Computed values

We ran PET-OMat-S (machine-learned potential) on Li4CoN2 (space group Immm) and found that its volume of the unit cell (14 atoms) is 169.1 Å³.

When InGa3O6 (space group P63/mcm) is calculated with r2SCAN, the volume of the unit cell is 230.2 Å³ and the number of atoms in the cell is 20.

When GeAl2HfO6 (space group P4/mmm) is calculated with MACE-MPA-0 (machine-learned potential), the volume of the unit cell is 99.83 Å³, the number of atoms in the cell is 10 and the volume per atom is 9.982 Å³.

When Lu2C3N6 (space group R-3c) is calculated with r2SCAN, the volume of the unit cell (hexagonal axes) is 1003 Å³ and the number of formula units Z is 6.

When CoInF6 (space group P-1) is calculated with r2SCAN+U, the volume of the unit cell is 104.6 Å³, the number of formula units Z is 1 and the volume per atom is 13.07 Å³.

We ran r2SCAN on Y4CoSi2 (space group Pnma) and found that its volume of the unit cell is 672.0 Å³ and its number of formula units Z is 4.

When SnGeSSe (space group R3m) is calculated with PBEsol (remark: doubtful: it relaxed to a cell whose proportions differ from the given one's by over 8%), the volume of the unit cell (hexagonal axes) is 272.4 Å³ and the number of formula units Z is 3.

We ran GFN1-xTB (tight binding) on SbAl3P3As (space group Pmm2) and found that its volume of the unit cell (8 atoms) is 181.1 Å³ and its volume per atom is 22.64 Å³.

We ran PBEsol on K4Cu2AsSb (space group Amm2) and found that its volume of the unit cell is 469.5 Å³ and its number of formula units Z is 2.

We ran r2SCAN on Cu2NiSnS4 (space group Fmm2) and found that its volume of the unit cell is 614.4 Å³, its number of formula units Z is 4 and its volume per atom is 19.20 Å³.

When CaF2 (space group Fm-3m) is calculated with MACE-MPA-0 (machine-learned potential), the volume of the unit cell (12 atoms) is 169.4 Å³.

We ran HISS on SrEuIr4Ge4 (space group Cmmm) and found that its volume of the unit cell is 369.8 Å³ and its number of atoms in the cell is 20.

When CaV2O6 (space group P4/mmm) is calculated with PBEsol, the volume of the unit cell (Z = 1) is 101.2 Å³.

When ScMn2Co4Ga (space group P4/mmm) is calculated with revTPSS, the volume of the unit cell (8 atoms) is 95.68 Å³.

When CrV2WN4 (space group P-6m2) is calculated with SOGGA, the volume of the unit cell (Z = 1) is 69.28 Å³.

We ran r2SCAN on LiBaAlF6 (space group F-43m) and found that its volume of the unit cell (36 atoms) is 474.5 Å³ and its volume per atom is 13.18 Å³.